First-principles data

We ran DFT-PBE on the (111) facet of L12 LaPd₃ and found that its surface energy is 1.09 J m⁻².
When the (0001) facet of Ce₂H₂N₆Th₃ (No. 166) is calculated with r²SCAN+rVV10, the surface energy is 0.68 J m⁻².
We ran optB88-vdW on the (010) facet of Ga₂InP₃ (No. 44) (17.7 Å thick film) (remark: doubtful: it includes the strain energy of another functional's geometry) and found that its surface energy is 0.90 J m⁻².
We ran DFT-PBE on the (001) facet of Pd₃Ti₂ (No. 63) (9.1 Å thick film) (remark: doubtful: it includes the strain energy of another functional's geometry) and found that its surface energy is 1.62 J m⁻².
When the (010) facet of Cd₂STe₂Zn (No. 8) (6.6 Å thick film) is calculated with DFT-PBE, the surface energy is 0.25 J m⁻².
When the (102̄) facet of AlCaI₃Te (No. 11) is calculated with r²SCAN+rVV10, the surface energy is 0.19 J m⁻².
When the (101̄0) facet of Mo₂Nb (No. 164) (10.5 Å thick film) is calculated with DFT-PBEsol (remark: doubtful: the cells may differ in a second way, such as a distortion that only some of them made, so their differences needn't come from the stated change), the surface energy is 2.64 J m⁻².
When the (112̄0) facet of Al₂InP₃ (No. 156) (6.0 Å thick film) is calculated with PET-OMat-S+D3(BJ) (machine-learned potential), the surface energy is 1.02 J m⁻².
We ran PET-MAD-S 1.6 (machine-learned potential) on the (11-20) surface of Hg2SSe (P3m1) (4.3 Å film) and found that its surface energy is 0.17 J m⁻².
When the (110) facet of In₃Lu (No. 221) is calculated with DFT-PBE, the surface energy is 0.74 J m⁻².
We ran r²SCAN+rVV10 on the (100) facet of Heusler BiPd₂Y and found that its surface energy is 1.29 J m⁻².
We ran MACE-MPA-0 (machine-learned potential) on the (010) facet of Al₂GaSb₃ (No. 44) (19.6 Å thick film) and found that its surface energy is 0.53 J m⁻².
When the (001) facet of PTa (No. 109) is calculated with r²SCAN+rVV10, the surface energy is 2.93 J m⁻².
When the (130) facet of BiCl₆Tl (No. 12) is calculated with vdW-DF3-opt2, the surface energy is 0.24 J m⁻².
We ran DFT-PBE on the (110) facet of chalcopyrite MgN₂Si (14.7 Å thick film) (remark: doubtful: it includes the strain energy of another functional's geometry) and found that its surface energy is 2.04 J m⁻².
When the (001) facet of Pb₄Pt (No. 125) is calculated with DFT-PBE, the surface energy is 0.19 J m⁻².
When the (001) facet of B₂C₂Ce (No. 127) is calculated with r²SCAN+rVV10, the surface energy is 1.99 J m⁻².
We ran DFT-PBE on the (001) facet of BaBiLa₃Pb (No. 129) and found that its surface energy is 0.25 J m⁻².
We ran DFT-PBE on the (100) facet of HfSi₂Ti (No. 31) (3.7 Å thick film) (remark: doubtful: it includes the strain energy of another functional's geometry) and found that its surface energy is 1.95 J m⁻².
When the (001) facet of CsFe₂P₂ (No. 139) (differently terminated) is calculated with DFT-PBE, the surface energy is 0.58 J m⁻².
We ran DFT-PBE on the (101̄0) facet of N₃VZr₂ (No. 164) (10.9 Å thick film) (remark: doubtful: it includes the strain energy of another functional's geometry) and found that its surface energy is 2.31 J m⁻².
When the (11-20) surface of RuCuAl4 (R-3m) (6.1 Å film) is calculated with DFT-PBE (remark: doubtful: it includes the strain energy of another functional's geometry), the surface energy is 1.37 J m⁻².
We ran revPBE on the (112̄0) facet of Al₂GaP₃ (No. 156) (7.7 Å thick film) (remark: doubtful: it includes the strain energy of another functional's geometry) and found that its surface energy is 0.78 J m⁻².
We ran DFT-PBEsol on the (310) surface of AgSn3P4 (Pm-3m) and found that its surface energy is 0.63 J m⁻².